First-principles data

Rb5InPb8 (R-3m) was studied in r²SCAN + SOC (remark: The undoped crystal's own electrons and holes change the coefficient by 10 μV/K or more up to 10¹⁹ per cm³ at 600 K and up to 10²⁰ at 900 K, and the second set's often at heavier doping and lower temperature too. Those values hang on the gap, and on giving electrons and holes the same relaxation time. r2SCAN usually makes a gap too narrow. HSE06 gives these bands a gap of 0.50 eV), where its intrinsic σ/τ along the a axis at room temperature equals 0.0040 ×10¹⁸ per Ω m s, its intrinsic σ/τ along the a axis at 600 K equals 0.49 ×10¹⁸ per Ω m s, its intrinsic σ/τ along the a axis at 900 K equals 2.9 ×10¹⁸ per Ω m s, its undoped electrical conductivity over relaxation time along the c axis at room temperature equals 0.00013 ×10¹⁸ per Ω m s, its undoped electrical conductivity over relaxation time along the c axis at 600 K equals 0.012 ×10¹⁸ per Ω m s and its undoped electrical conductivity over relaxation time along the c axis at 900 K equals 0.082 ×10¹⁸ per Ω m s. In2GeTe4 (I-42m) was studied in HSE06 + SOC, where its intrinsic σ/τ along the a axis at room temperature equals 0.011 ×10¹⁸ per Ω m s, its intrinsic σ/τ along the a axis at 600 K equals 0.54 ×10¹⁸ per Ω m s, its intrinsic σ/τ along the a axis at 900 K equals 2.5 ×10¹⁸ per Ω m s, its undoped electrical conductivity over relaxation time along the c axis at room temperature equals 0.0080 ×10¹⁸ per Ω m s, its undoped electrical conductivity over relaxation time along the c axis at 600 K equals 0.40 ×10¹⁸ per Ω m s and its undoped electrical conductivity over relaxation time along the c axis at 900 K equals 1.8 ×10¹⁸ per Ω m s. Ga<sub>3</sub>Cs (I-4m2) was studied in r²SCAN + SOC (remark: The undoped crystal's own electrons and holes change the coefficient by 10 μV/K or more up to 10¹⁹ per cm³ at 600 K and up to 10²⁰ at 900 K, and the second set's often at heavier doping and lower temperature too. Those values hang on the gap, and on giving electrons and holes the same relaxation time. r2SCAN usually makes a gap too narrow. HSE06 gives these bands a gap of 0.43 eV), where its relaxation-time-normalized electrical conductivity of the undoped crystal at room temperature equals 0.016 ×10¹⁸ per Ω m s, its relaxation-time-normalized electrical conductivity of the undoped crystal at 600 K equals 0.84 ×10¹⁸ per Ω m s and its relaxation-time-normalized electrical conductivity of the undoped crystal at 900 K equals 3.9 ×10¹⁸ per Ω m s. Within r²SCAN + SOC, SnPtO<sub>4</sub> (I4<sub>1</sub>md) (remark: The undoped crystal's own electrons and holes change the coefficient by 10 μV/K or more up to 10¹⁸ per cm³ at 900 K, and the second set's often at heavier doping and lower temperature too. Those values hang on the gap, and on giving electrons and holes the same relaxation time. r2SCAN usually makes a gap too narrow. HSE06 gives these bands a gap of 2.63 eV) is found to have a relaxation-time-normalized electrical conductivity of the undoped crystal at 900 K of 0.0055 ×10¹⁸ per Ω m s. SnIn<sub>4</sub>S<sub>8</sub> (R3m) was studied in HSE06 + SOC, where its intrinsic σ/τ along the a axis at 900 K equals 0.0088 ×10¹⁸ per Ω m s and its undoped electrical conductivity over relaxation time along the c axis at 900 K equals 0.0067 ×10¹⁸ per Ω m s. Within r²SCAN + SOC, Pd3Bi2S2 (C2/m) (remark: The undoped crystal's own electrons and holes change the coefficient by 10 μV/K or more up to 10²¹ per cm³ at 300 K, up to 10²¹ at 600 K and up to 10²¹ at 900 K, and the second set's often at heavier doping and lower temperature too. Those values, of which some even have their sign reversed, hang on the overlap, and on giving electrons and holes the same relaxation time. r2SCAN can close a real gap. HSE06 gives these bands no gap) is found to have a σ/τ in the direction of maximum conductivity at zero doping and T = 300 K of 230 ×10¹⁸ per Ω m s, a σ/τ in the direction of maximum conductivity at zero doping and T = 600 K of 220 ×10¹⁸ per Ω m s, a σ/τ in the direction of maximum conductivity at zero doping and T = 900 K of 210 ×10¹⁸ per Ω m s, an undoped conductivity-to-relaxation-time ratio in the second most conductive principal direction at room temperature of 160 ×10¹⁸ per Ω m s, an undoped conductivity-to-relaxation-time ratio in the second most conductive principal direction at 600 K of 160 ×10¹⁸ per Ω m s and an undoped conductivity-to-relaxation-time ratio in the second most conductive principal direction at 900 K of 150 ×10¹⁸ per Ω m s. rhombohedral BiBaO<sub>3</sub> was studied in HSE06 + SOC, where its intrinsic σ/τ along the a axis at 600 K equals 0.033 ×10¹⁸ per Ω m s, its intrinsic σ/τ along the a axis at 900 K equals 0.45 ×10¹⁸ per Ω m s, its undoped electrical conductivity over relaxation time along the c axis at 600 K equals 0.026 ×10¹⁸ per Ω m s and its undoped electrical conductivity over relaxation time along the c axis at 900 K equals 0.37 ×10¹⁸ per Ω m s. Within r²SCAN + SOC, AlIn<sub>3</sub>Sb<sub>4</sub> (I-42m) (remark: The undoped crystal's own electrons and holes change the coefficient by 10 μV/K or more up to 10¹⁸ per cm³ at 600 K and up to 10¹⁹ at 900 K, and the second set's often at heavier doping and lower temperature too. Those values, of which some even have their sign reversed, hang on the gap, and on giving electrons and holes the same relaxation time. r2SCAN usually makes a gap too narrow. HSE06 gives these bands a gap of 0.64 eV) is found to have an intrinsic σ/τ along the a axis at room temperature of 0.00048 ×10¹⁸ per Ω m s, an intrinsic σ/τ along the a axis at 600 K of 0.056 ×10¹⁸ per Ω m s, an intrinsic σ/τ along the a axis at 900 K of 0.33 ×10¹⁸ per Ω m s, an undoped electrical conductivity over relaxation time along the c axis at room temperature of 0.00044 ×10¹⁸ per Ω m s, an undoped electrical conductivity over relaxation time along the c axis at 600 K of 0.051 ×10¹⁸ per Ω m s and an undoped electrical conductivity over relaxation time along the c axis at 900 K of 0.30 ×10¹⁸ per Ω m s.